Calculated properties

[PET-MAD-S 1.6+D3(BJ) (machine-learned potential)] tin dioxide [P6_3mc, #186], atomically thin sheet, 5 layers: cleavage energy = 0.4 J/m²
[PBE+D3(BJ)] Ta2NiSe5 [Cmcm], sheet, 1 layer: cleavage energy = 0.5 J/m²
[PBE+D4] Bi2Sb2Se3Te3 [Pm], sheet, 2 layers: cleavage energy = 0.4 J/m²
[optB88-vdW] ZrHfS4 [C2/m, #12], atomically thin sheet, 1 layer: cleavage energy = 0.4 J/m²
[rev-vdW-DF2] brucite MgH2O2 [P-3m1], sheet, 2 layers: cleavage energy = 0.5 J/m²
[PBE+D3(BJ)] SnPtSSe3 [Pm], sheet, 1 layer: cleavage energy = 0.5 J/m²
[PBE+D3(BJ)] Janus SnSSe, atomically thin sheet, 2 layers: cleavage energy = 0.4 J/m²
[DFT-LDA] GaCuI4 [C2/m, #12], atomically thin sheet, 3 layers: cleavage energy = 0.2 J/m²
[rev-vdW-DF2] HfSTe [P3m1, #156], atomically thin sheet, 4 layers: cleavage energy = 0.4 J/m²
[rev-vdW-DF2] chromium thiophosphate [C2/m, #12], atomically thin sheet, 2 layers: cleavage energy = 0.3 J/m²
[PBE+D3(BJ)] indium antimonide [P4/nmm, #129], atomically thin sheet, 3 layers: cleavage energy = 0.9 J/m²
[PBE+D3(BJ)] tin monoxide [Pmn2_1, #31], atomically thin sheet, 3 layers: cleavage energy = 0.4 J/m²
[PBE+D3(BJ)] InGaSe2 [R3m], sheet, 2 layers: cleavage energy = 0.3 J/m²
[vdW-DF2] Ti4N4Cl3Br [Fmm2, #42], atomically thin sheet, 1 layer: cleavage energy = 0.3 J/m²
[PBE+D3(BJ)] tetradymite-type Sb2SeTe2 [R-3m], sheet, 3 layers: cleavage energy = 0.5 J/m²
[r2SCAN+D3(BJ)-ATM] tungsten sulfoselenide [C2/m, #12], atomically thin sheet, 2 layers: cleavage energy = 0.3 J/m²
[MACE-MPA-0+D3(BJ) (machine-learned potential)] Sb4Se3Te3 [Pm, #6], atomically thin sheet, 1 layer: cleavage energy = 0.5 J/m²
[r2SCAN+D3(BJ)] CuSe [P4/nmm], sheet, 2 layers: cleavage energy = 0.7 J/m²
[MACE-MPA-0+D3(BJ) (machine-learned potential)] ZnCdCl4 [C2/m, #12], atomically thin sheet, 2 layers: cleavage energy = 0.2 J/m²
[MACE-MPA-0+D3(BJ) (machine-learned potential)] ZrTiP2Cl2 [Pm], sheet, 2 layers: cleavage energy = 0.3 J/m²
[PBE+D3(BJ)] bismuthinite (bismuth sulfide), atomically thin sheet, 1 layer: cleavage energy = 0.7 J/m²
[PBE+D3(BJ)] tetradymite (Bi2Te2S), atomically thin sheet, 2 layers: cleavage energy = 0.4 J/m²
[rev-vdW-DF2] gamma-GaSe [R3m], sheet, 1 layer: cleavage energy = 0.3 J/m²
[r2SCAN+D3(BJ)] ZrPbBr6 [P312, #149], atomically thin sheet, 2 layers: cleavage energy = 0.2 J/m²
[PBE+D3(BJ)] Sn3S2Se4 [C2/m, #12], atomically thin sheet, 1 layer: cleavage energy = 0.3 J/m²
[PBE+D3(BJ)] Ga2TeSe [P3m1], sheet, 1 layer: cleavage energy = 0.3 J/m²
[PET-OMAD-S+D3(BJ) (machine-learned potential)] ZrHfS2Se2 [Cm, #8], atomically thin sheet, 2 layers: cleavage energy = 0.7 J/m²
[DFT-LDA] ReMoS4 [C2/m, #12], atomically thin sheet, 1 layer: cleavage energy = 0.4 J/m²
[PBE+D3(BJ)] CuI [P3m1], sheet, 1 layer: cleavage energy = 0.3 J/m²
[rev-vdW-DF2] PbTiTe3 [R3m], sheet, 1 layer: cleavage energy = 0.4 J/m²
[PET-OMat-S+D3(BJ) (machine-learned potential)] 1T-HfSe2 [P-3m1], sheet, 4 layers: cleavage energy = 0.4 J/m²
[r2SCAN+D3(BJ)] MoPI [P6_3mc, #186], atomically thin sheet, 2 layers: cleavage energy = 1.0 J/m²